Y2CoAl (space group P4/mmm) by r²SCAN → Y 4d partial density of states at the Fermi level per eV per Y atom 0.43, Co 3d partial density of states at the Fermi level per eV per Co atom 0.15, Al 3p partial density of states at the Fermi level per eV per Al atom 0.28
Ag2CuP4O12(001) surface (space group C2/c), outermost layer Ag (out of AgPO2), subsurface O, O, P, O, PO2 (out of AgPO2), CuO2 and AgPO2, from the bulk band edges by r²SCAN → surface electron affinity 4.80 eV
KZn2Ge2 (space group I4/mmm) by r²SCAN → L* (CIELAB colour) 75, a* coordinate in CIELAB color space -4, b* (CIELAB color) -4, C* (CIELAB color) 6
MgAl6O10 (space group Cm) by r²SCAN → incompressibility 207 GPa
PtTeSe on Mo0.25W0.75S2 by r2SCAN+rVV10 with HSE06 band edges (remark: this method failed a lab check: barrier for holes) → valence band offset Ev(Mo0.25W0.75S2) − Ev(PtTeSe) -0.331 eV
MnPO4·H2O (space group C2/c), 300 K by r2SCAN+U → median mean free path Λ of thermal energy carriers 20 nm, median phonon group velocity (heat-carrying modes) 3.2 km s⁻¹
NiRh4Zn2Sn (space group P4/mmm) by r²SCAN → formation energy from the elements -0.37 eV atom⁻¹
V6MnGa5 (space group Cmmm) by r²SCAN → computed bandgap energy 0.00 eV
TiTaFe4 (space group P-3m1) by r2SCAN with spin–orbit coupling → spin-only saturation magnetization μ₀M_s 1.12 T
NaMnBr5 (space group P-1) by r2SCAN+U+rVV10 shifted to the HSE06 gap → static refractive index n(0) 3.46, optical permittivity ε_opt 12.0, index of refraction n for 589 nm light 1.52, long-wavelength Δn 1.465, Δn(589 nm) 0.481, direct absorption onset at α = 1 μm⁻¹ 0.72 eV
high-temperature cubic potassium chlorate(VII) by r²SCAN (remark: has imaginary modes) → optical permittivity ε_opt 2.04, refractive index (RI) 1.43, optical anisotropy Δn 0.000, reflectivity below the band gap 0.031, electronic contribution to the polarizability 6.39 Å³ per formula unit, highest polar LO phonon frequency 1167 1/cm [experiment: KClO4 (orthorhombic, Pnma): refractive index 1.4737 (at 589 nm, single value)]
Gd3MnGaS7 (space group P63) by r²SCAN → DOS-weighted average of E − E_VBM over occupied Ga 4s states -8.14 eV, gallium 4p occupation number per atom 1.7, sulfur 3p occupation number per atom 4.7, DOS-weighted average of E − E_VBM over occupied S 3p states -2.74 eV
silver tetraiodozincate (space group I-4) by r2SCAN+rVV10 → modulus of elasticity in shear 7 GPa, Young's modulus E 19 GPa
KRb3Pd2O4 (space group Cm) by r²SCAN → max. Γ phonon freq. (computed cell) 519.3 1/cm, mixing enthalpy with respect to Immm Rb2PdO2 and Immm K2PdO2 4.666 meV per atom
MgCdZn4O6 (space group P3m1) by r²SCAN → lowest optical phonon frequency at Γ (imaginary shown as negative) 36.41 1/cm, direction-averaged lattice contribution to the thermal conductivity at 300 K 14.24 W/(m K), lattice thermal conductivity perpendicular to the c axis at 300 K 18.54 W/(m K), isotopically pure lattice thermal conductivity κ_pure at 300 K, averaged over x, y and z 15.21 W/(m K)
alpha-DyAl3 by r²SCAN → incompressibility 81 GPa